DFT results

formula & space group & system & method & remark & result \\
\hline
La4PtSeS2 & P2/m & Te substituting for Se, 1 in 4 & r2SCAN+SOC & - & density of states within about 0.4 eV of the Fermi energy 0.644 states/eV per atom \\
Al3RuW2 & P63/mmc & - & HSE & - & density of states within about 0.4 eV of the Fermi energy 0.366 states/eV per atom \\
Zn2Rh2NbHf7 & I4/mmm & far pair & r²SCAN & - & density of states within about 0.4 eV of the Fermi energy 0.601 states/eV per atom; pair interaction energy E_int (negative values indicate attraction) -0.010 eV \\
GaZr2Hf4Sb2 & Amm2 & - & rSCAN & - & density of states within about 0.4 eV of the Fermi energy 0.370 states/eV per atom \\
Rh8Ir & I4/mmm & - & TM & - & density of states within about 0.4 eV of the Fermi energy 1.315 states/eV per atom \\
Ru5CuAl6 & Immm & neutral N interstitial, 24-atom cell & v2-sregTM & - & density of states within about 0.4 eV of the Fermi energy 0.361 states/eV per atom \\
WNbSi3C5 & P3m1 & neutral vacant Nb site (Va_Nb), 40-atom cell & GGA-PBEsol & - & density of states within about 0.4 eV of the Fermi energy 0.252 states/eV per atom \\
Zr3Nb2CN4 & Cm & W substituting for Nb (next to 3 C and 3 N), 1 in 6 & MS-B86bl & - & density of states within about 0.4 eV of the Fermi energy 0.322 states/eV per atom \\
Ti3NbSi3Ge & Pm & neutral vacant Si site (Va_Si) (site 2 of 3), 32-atom cell & r2SCAN+D3(BJ) & - & density of states within about 0.4 eV of the Fermi energy 0.600 states/eV per atom \\
La8Ge5Sb & I-4 & neutral vacant La site (Va_La) (9-fold site), 28-atom cell & r2SCAN+SOC & doubtful & density of states within about 0.4 eV of the Fermi energy 0.492 states/eV per atom \\
WTi2SnS8 & C2/m & - & HSE & - & density of states within about 0.4 eV of the Fermi energy 0.267 states/eV per atom \\
W3NbSe7Te & P3m1 & +3% uniaxial strain along [1-100] & r2SCAN+D3(BJ) & - & density of states within about 0.4 eV of the Fermi energy 0.237 states/eV per atom; E_strain 8.393 meV per atom; uniaxial stress (tension positive) 4.302 GPa \\
HfRh4Ga3 & P4/mmm & - & r2SCAN+SOC & - & density of states within about 0.4 eV of the Fermi energy 0.346 states/eV per atom \\
AlWNb & Imma & - & N12 & - & density of states within about 0.4 eV of the Fermi energy 0.673 states/eV per atom \\
Rh3AuZn4 & Pmmm & Ni substituting for Zn (next to 4 Au and 4 Rh), 1 in 16 & HSE & - & density of states within about 0.4 eV of the Fermi energy 0.286 states/eV per atom \\
SnAu2Ba & P63/mmc & - & r2SCAN+SOC & - & density of states within about 0.4 eV of the Fermi energy 0.463 states/eV per atom \\